Calculated properties

Formula & Space group & Theory & Result \\
\hline
Rb2Ni3S4 & P63/mmc & DFT (r2SCAN) & mh (∥ ab) 1.7 m_0 \\
AlCrIrO6 & P42nm & r2SCAN+U & mh (∥ ab) 2.1 m_0; effective mass of holes in the c direction 3.0 m_0 \\
Cs2HF & R-3m & r2SCAN+rVV10 & mh (∥ ab) 8.2 m_0; effective mass of holes in the c direction 15 m_0 \\
Bi3CuO6 & P2/m & DFT (r2SCAN) & effective mass of holes at 21° to the a-axis 1.9 m_0; hole eff. mass (21° from ab-plane normal) 3.1 m_0; effective mass of holes in the b direction 5.2 m_0 \\
Rb2PaU2Se6 & C2/m & r2SCAN+rVV10 & mh* (∥ a) 3.5 m_0; effective mass of holes in the b direction 3.5 m_0 \\
Sr2UO4 & Pbam & r2SCAN+U & effective mass of holes in the c direction 4.5 m_0 \\
K2Rh2NpSe6 & C2/m & r2SCAN+rVV10 & effective mass of holes at 2° to the a-axis 1.7 m_0; effective mass of holes in the b direction 3.3 m_0; hole eff. mass (2° from ab-plane normal) 46 m_0 \\
TlAlW2O8 & P-3m1 & DFT (r2SCAN) & mh (∥ ab) 3.0 m_0; effective mass of holes in the c direction 3.7 m_0 \\